Formula & Symmetry & Method & Remark & Result \\
\hline
B6 Lu1 Ta2 & P6/mmm, No. 191 & DFT-PBE & - & magnetic moment per formula unit 0.00 μB \\
B2 Cr2 O5 & Cmmm, No. 65 & r2SCAN+U & - & magnetic moment 0.00 μB/formula unit \\
PtSnBr6 & R-3 & vdW-DF-cx & - & total spin moment 0.00 μB/formula unit \\
Fe2 O12 Se3 & P2$_1$/c, No. 14 & r2SCAN+rVV10 & not the ground state & total magnetic moment per formula unit 10.00 μB \\
NaCrTe2 & R-3m & revPBE & other calculations of this phase find no net moment & magnetic moment 3.0 μB/formula unit \\
Fe1 K1 Mo2 O8 & P$\bar{3}$m1, No. 164 & r2SCAN+U & - & net moment 0.00 μB/formula unit \\
Fe2 Ni1 S4 & Fd$\bar{3}$m, No. 227 & DFT-PBEsol & other calculations of this phase find no net moment & total magnetization 1.85 μB per formula unit \\
Li3 Mn1 Nb4 O12 & P1, No. 1 & DFT-r2SCAN & - & net magnetic moment 4.05 μB/formula unit \\
Mn2 O3 & C2/c, No. 15 & r2SCAN+rVV10 & - & total magnetization 2.0 μB per formula unit \\
La4 Se3 Zn1 & I4/mmm, No. 139 & r2SCAN+rVV10 & - & net moment 0.00 μB/formula unit \\
scheelite-type PbWO4 & I41/a & DFT-r2SCAN & - & net moment per formula unit 0.00 μB \\
Al1 Mn1 Y1 & P4/nmm, No. 129 & DFT (LDA) & other calculations of this phase find no net moment & total magnetic moment 2.25 μB per formula unit \\